First-principles data

Compound & Space group & Theory & Energy above hull [meV/atom] & Cohesive energy [eV/atom] & States at Fermi level [per eV per atom] & Unenhanced Sommerfeld coefficient [mJ/(mol K²)] & Density [g/cm³] & Formation energy with spin-orbit coupling [eV/atom] \\
\hline
monoclinic La$_3$AcRu & C2/m & r2SCAN & 0.0 & 4.56 & 1.08 & 12.70 & 6.88 & -0.234 \\